FeB-type HfSi / GGA-PBEsol / lowest optical phonon at the zone centre (negative if imaginary) 111.1 cm⁻¹ / mean linear thermal expansion coefficient at 300 K 7.221 10⁻⁶/K / mean Grüneisen parameter at 300 K 1.589 / heat capacity at constant pressure at 300 K 44.80 J/(mol K) / entropy at 298.15 K 53.88 J/(mol K)
Zr4RuCu [Cmmm] / PBEsol+DMFT / electronic heat capacity coefficient γ 8.622 mJ/(mol K²)
TaPdCu4 [F-43m] / PBEsol+DMFT / electronic heat capacity coefficient γ 10.152 mJ/(mol K²)
inverse perovskite Sc3AlN / r2SCAN, harmonic / ratio of the lowest phonon gap's upper edge to its lower (1 if there is no gap) by r2SCAN 1.24 / zero-point energy by r2SCAN 51.8 meV per atom / vibrational entropy at 298 K by r2SCAN 109.5 J/(mol K)
amorphous Fe60Ni21Zr19 / r²SCAN (remark: a learned potential made the glass) / vibrational entropy at 300 K 3.85 k_B per atom / zero-point energy 33.3 meV/atom
SrLaI2Br2 [#15] / r2SCAN+rVV10 / energy above hull 5 meV/atom / cohesive energy 4.04 eV/atom / states at Fermi level 0.10 per eV per atom / unenhanced Sommerfeld coefficient 1.32 mJ/(mol K²) / density 5.07 g/cm³ / formation energy with spin-orbit coupling -2.025 eV/atom
TiTa2Se4 [#12] / PBEsol+DMFT / electronic heat capacity coefficient γ 37.737 mJ/(mol K²)
rock salt ScBi [#225] / r2SCAN+rVV10 / energy above hull 6 meV/atom / cohesive energy 4.24 eV/atom / states at Fermi level 0.16 per eV per atom / unenhanced Sommerfeld coefficient 0.74 mJ/(mol K²) / density 7.88 g/cm³ / formation energy with spin-orbit coupling -0.841 eV/atom